Simulation summary

Task: estimate the r2SCAN+rVV10 result for the cesium strontium zinc chloride Cs2SrZnCl6 (Fm-3m).
Answer: electron density-of-states effective mass 0.43 m₀, effective density of states for electrons at room temperature 7.2e+18 per cm³, gap to the next-higher conduction band 1.51 eV, effective mass (holes) 2.5 m₀, hole DOS effective mass 9.0 m₀ and effective DOS Nv (T = 300 K) 6.8e+20 per cm³

Q: What does DFT-r2SCAN give for a (101) slab of Mg-Rh-Pd-Pb compound Mg5RhPd5Pb (I-4m2)?
A: The surface energy γ is 1.27 J m-2.

Task: estimate the DFT (LDA) result for Tl3MnCl5 (I4/mcm) (remark: doubtful: it includes the strain energy of another functional's geometry).
Answer: heat of formation -0.99 eV atom⁻¹

Task: estimate the r2SCAN+rVV10 result for the 121Sb Mössbauer spectrum of Na3Sr3Sb2As (P-62m).
Answer: Sb Mössbauer shift δ (w.r.t. InSb) 1.52 mm/s, Sb quadrupole coupling constant 1.13 mm/s, electric field gradient Vzz at Sb -2.57 ×10²¹ V/m² and quadrupole asymmetry parameter for antimony 0.00